[r2SCAN meta-GGA] LiSr₃IrO₆ (C2/c, monoclinic): minimum iridium–oxygen bond distance d_min = 1.93 Å, minimum lithium–oxygen bond distance d_min = 2.17 Å, minimum strontium–oxygen bond distance d_min = 2.45 Å
[r2SCAN+rVV10] Ag₆AuSn (Pmm2, orthorhombic), (100)-oriented surface: specific surface energy = 1.07 J/m^2
[r2SCAN meta-GGA] BiAsO4 (I41/amd): electron density-of-states effective mass = 4.2 m_0, NC (300 K) = 2.1e+20 cm⁻³, energy offset of the second conduction band from the first = 0.00 eV, effective mass (holes) = 0.95 m_0, hole density-of-states effective mass = 3.4 m_0, valence-band effective DOS at 300 K = 1.6e+20 cm⁻³
[r2SCAN meta-GGA] dhcp Co: unscreened free-electron (Drude) plasma energy = 7.02 eV, minimum principal-axis bare plasma energy ħω_p,min = 6.82 eV, lowest plasmon frequency = 9.95 eV, Q_LSP (−ε′/ε″) at 633 nm = 0.33, solar energy absorption of an opaque layer = 30 %, VLT (10 nm film) = 15 %
[DFT (PBEsol)] SrTi₂N₃ (Immm, orthorhombic), (010)-oriented surface: specific surface energy = 1.24 J/m^2
[r2SCAN+rVV10] AgCd₂GaTe₄ (I-42m, tetragonal): calculated density = 5.86 g/cm3, decomposition energy (negative if stable) = 6 meV per atom, cohesive energy (E_coh) = 2.76 eV per atom
[r2SCAN+rVV10] Sr₂MgSbAs (Cmc2₁, orthorhombic), at T = 600 K: frequency ω at which the normalized cumulative κL of 100 nm grains reaches 50% = 50 cm^-1, frequency ω at which the normalized cumulative κL of 100 nm grains reaches 90% = 106 cm^-1
[r2SCAN meta-GGA] Er2CdS4 (Fd-3m): area-weighted mean surface energy from the Wulff construction = 0.75 J/m^2, ECS flatness = 1, elongation of the Wulff shape = 1, degree of sphericity of the equilibrium crystal habit = 0.96, formation energy of a 5 nm nanoparticle = -1.819 eV per atom
[r2SCAN meta-GGA] CaTaB₄ (P6/mmm, hexagonal): formation energy per atom = -0.59 eV per atom
[PET-MAD-S 1.6 (machine-learned potential)] TaVWRu (P4mm, tetragonal), uniaxial [110] strain of -4.5%: lowest optical phonon frequency at Γ (imaginary shown as negative) = 119.7 cm^-1
[r2SCAN shifted to the HSE06 gap] CrCoRuAl (F-43m): coefficient of direct absorption for 589 nm light = 78 per μm, ideal solar cell efficiency η (thickness L = 0.5 μm, direct absorption) = 12.6 %
[DFT (PBEsol)] ilmenite-type NaNbO₃ (R-3, rhombohedral), (0001) in-plane biaxial strain of -2%: lowest optical phonon frequency at Γ (imaginary shown as negative) = 157.5 cm^-1, direction-averaged optical dielectric constant = 3.996, n_avg (long-wavelength limit, mean over directions) = 1.999, optical anisotropy Δn (ne − no) = -0.410